Computed values

r2SCAN+rVV10 predicts that TlSe-type thallium indium disulfide in I4/mcm has a formation energy per atom of -0.68 eV per atom.
r2SCAN predicts that orthorhombic AuLa4LiO8 in Cmmm has an ε_s of 19.0.
PBEsol+DMFT predicts that ScFeC2 in Amm2 (+1.6% biaxial strain in the (001) plane) has a largest paramagnetic-state d-shell local moment at long times of 0.524 μB, a highest instantaneous on-site magnetic moment of the d electrons of 1.792 μB and a quasiparticle mass renormalization of 1.521.
r2SCAN predicts that tetragonal Pt2PdRh9 in P4/mmm has a density of states at the Fermi level of 1.46 per eV per atom.
r2SCAN predicts that hexagonal PdSrO3 in P63/mmc has a volume of 13.5 A^3/atom.
r2SCAN+rVV10 gives CsZnInAs2 in C2/m a CBM effective mass of 0.34 m_e.
r2SCAN gives cubic Tl3Ca in Pm-3m a rigidity modulus of 15.3 GPa, an E-modulus of 40.3 GPa, a lateral contraction ratio ν of 0.32, a crystallographic density D_x of 9.66 g cm⁻³, a modulus of hydrostatic compression of 37.0 GPa and a universal anisotropy index (5G_V/G_R + K_V/K_R − 6) of 0.09.
r2SCAN+rVV10 with HSE06 band edges gives a V_Au center in orthorhombic Au2O7Se2 in Pba2 (remark: further charges may be stable) a (1−/1+) thermodynamic transition level above the valence band edge of 1.30 eV, a (1−/1+) thermodynamic transition level below the conduction band edge of 1.70 eV, a (2−/1−) thermodynamic transition level above the valence band edge of 2.37 eV and a (2−/1−) thermodynamic transition level below the conduction band edge of 0.63 eV.
PBE0 predicts that triclinic Hf15Ca16TeO48 in P1 has a crystallographic density D_x of 6.84 g cm⁻³ and a formation energy with respect to competing phases of 24 meV/atom.
MACE-MPA-0 (machine-learned potential) predicts that As substituting for Te (next to 3 Hf) in a sheet of Hf3SnSe6Te2 (1 in 6) has a substitutional energy of 1.10 eV.
r2SCAN with HSE06 band edges predicts that Se on Zn's site in ZnBeSe2 in I-42d has a spectral width of the emission at T = 300 K (h⁺ capture, initial q = -1) of 0.51 eV.
r2SCAN gives orthorhombic Pb6Sb2O13 in Imm2 an energy separation ΔE to the next valence band of 0.00 eV.